Calculated properties

## Mn6SiGeC2 (space group I-42m)
MACE-MPA-0 (machine-learned potential) results
unit cell volume (20 atoms): 215.2 Å³
volume per atom: 10.76 Å³

## NaH (space group P63/mmc)
r²SCAN results
unit cell volume: 65.36 Å³
number of atoms in the cell: 4
volume per atom: 16.34 Å³

## Rb2NaTcO4 (space group I-4)
r²SCAN-L results
unit cell volume (Z = 2): 289.6 Å³

## P2Te2S (space group R-3m)
rev-vdW-DF2 results
unit cell volume (hexagonal axes, 15 atoms): 348.3 Å³